Formula  Symmetry  Case  Functional  Result
Cu2In2Te3S  C2, #5  +0.8% strain applied along the [001] axis  hybrid DFT (HSE06)  cell parameter a 13.55 Å; unit-cell edge length b 6.058 Å; lattice constant c 6.122 Å; ρ 5.697 g/cc; average nearest-neighbour interatomic distance 2.490 Å; minimum first-shell distance around In 2.535 Å
LuWO4  I4_1/a, #88  -  r2SCAN+U  effective mass of conduction electrons within the a–b plane 5.7 m0; electron effective mass along the c axis 7.4 m0
Y2IrAuC  P4/mmm  -  DFT (r2SCAN)  400–700 nm absorption cross section per volume of a sphere in water in the small-particle limit 18 μm²/μm³; 700–1350 nm absorption cross section per volume of a sphere in water in the small-particle limit 7.6 μm²/μm³
BaBe2H6  C2/c  -  DFT (r2SCAN)  CBM effective mass 0.53 m0
Cu3GeO4  Pmn2_1, #31  -  PBEsol+U  maximum longitudinal piezoelectric modulus e 0.64 C m⁻²; hydrostatic d coefficient magnitude 0.9 pC/N; maximum thickness-mode electromechanical coupling coefficient k_t² 2.2 %; largest thin-film piezoelectric coefficient e31,f 1.20 C m⁻²
silver metaborate (AgBO2)  I-42d, #122  for T = 300 K  DFT (r2SCAN)  a-axis lattice thermal conductivity 8.4 W/(m·K); lattice contribution to the b-axis thermal conductivity 8.4 W/(m·K); κL along c 7.9 W/(m·K)
UFe4Al8  I4/mmm  -  DFT (r2SCAN)  absolute local spin moment on U including SOC 1.95 μ_B; net spin moment with SOC 1.93 μB per formula unit
orthorhombic Ag5SbS4(010) with a tetragonal AlInP2(112) [zincblende (110)] overlayer  -  -  r2SCAN+rVV10  interface separation energy 0.85 J m⁻²; shortest interatomic distance across the interface 2.30 Å; interfacial dipole energy -0.52 eV
LaNi2GaAs  P4/nmm, #129  -  DFT (r2SCAN)  interband contribution to ε2 at 0.5 eV 75; interband contribution to ε2 at 0.75 eV 36; interband contribution to ε2 at 1 eV 22; interband contribution to ε2 at 1.25 eV 15; interband contribution to ε2 at 1.5 eV 14; interband contribution to ε2 at 2 eV 12
lutetium dititanate (Lu2Ti2O7)  C2/m, #12  -  hybrid DFT (HSE06)  calculated band gap Eg 5.5 eV
BaIn(BF4)F2  P1, #1  -  DFT (r2SCAN)  Fröhlich α (electrons) 5.43; e⁻ polaron binding energy 199 meV; hole Fröhlich coupling constant 14.5; mean polar LO phonon energy 34 meV
Tl2Fe(SeO3)2  C2/m, #12  -  hybrid DFT (HSE06)  calculated band gap Eg 1.7 eV